Pt5Ga3/InAlAs2 (001)
functional: r²SCAN
energy per unit interface area: 0.49 J/m2

monoclinic SrGaTaO5 (space group C2/c, No. 15), N substitutional on O, Wyckoff site 8f, x = 0.1, y = 0.2, z = 0.6
functional: DD-RSH-CAM
(+2/+3) thermodynamic transition level above the valence band edge: 2.20 eV
(+2/+3) thermodynamic transition level below the conduction band edge: 4.61 eV
(-1/0) thermodynamic transition level above the valence band edge: 3.16 eV
(-1/0) thermodynamic transition level below the conduction band edge: 3.65 eV

wurtzite zinc monoxide (space group P6_3mc, No. 186), N–vacancy complex (N_O–V_O)
functional: HSE
metastable (0/+1) thermodynamic transition level above the valence band edge: 2.32 eV
metastable (0/+1) thermodynamic transition level below the conduction band edge: 0.21 eV
metastable (-1/0) thermodynamic transition level above the valence band edge: 1.92 eV
metastable (-1/0) thermodynamic transition level below the conduction band edge: 0.61 eV

orthorhombic LiCdPO4 (space group Pna2_1, No. 33)
functional: r²SCAN
V_zz(P): -1.82 ×10²¹ V/m²
η_Q(P): 0.40

tetragonal Mg4O3S (space group I-42m, No. 121), under 12 GPa
functional: HSE06+BSE
refractive index n at 589 nm with electron-hole interaction: 2.028

orthorhombic La3CuGe3 (space group Imm2, No. 44), -3% equibiaxial strain in (001)
functional: BLYP
near-Fermi-level density of states (DOS, window half-width ≈ 0.2 eV): 0.762 states/eV per atom

rhombohedral Cd2InSbO6 (space group R3, No. 146), interstitial He
functional: r²SCAN
remark: in a cell of 20 atoms
binding energy of a single interstitial He atom: -0.84 eV
ΔV on adding one He atom: 4.0 Å3

orthorhombic Zn2La3YO8 (space group Amm2, No. 38)
functional: HSE
strong-absorption onset (α = 10 μm⁻¹): 5.897 eV
optical reflectance for 589 nm light: 13.77 %
RI at 589 nm: 2.180
k at 589 nm: 0.000
RI at 193 nm: 3.048
k at 193 nm: 0.598